First-principles data

Calculations on rock-salt CsF [Fm3̄m, no. 225] with DFT-PBEsol yield a mean electron mass of 0.40 m_e.
Calculations on electrons in Ba3Zn2As4 [C2/m] with r²SCAN with spin–orbit coupling (remark: The undoped crystal's own electrons and holes change the coefficient by 10 μV/K or more up to 10²⁰ per cm³ at 300 K, up to 10²⁰ at 600 K and up to 10²⁰ at 900 K, and the second set's often at heavier doping and lower temperature too. Those values hang on the overlap, and on giving electrons and holes the same relaxation time. r2SCAN can close a real gap. HSE06 gives these bands no gap) yield a Seebeck coefficient at 900 K (doping 1e+18 per cm³) of -16 μV/K, a Seebeck coefficient at 900 K (doping 1e+19 per cm³) of -18 μV/K, a Seebeck coefficient at 900 K (doping 1e+20 per cm³) of -31 μV/K and a Seebeck coefficient at 900 K (doping 1e+21 per cm³) of -35 μV/K.
Calculations on Mo₆Ta₂Ti [P3̄1m, no. 162] with DFT-PBEsol yield a volume of 15.8 Å³/atom.
With r²SCAN+rVV10, we obtain for SnTe₅ [P2/m, no. 10] a shear modulus of 12.2 GPa, a Young's modulus of 33.1 GPa, a Poisson ratio of 0.36, a density of 6.51 g/cm³, a hydrostatic bulk modulus of 38.8 GPa and a universal anisotropy index of 12.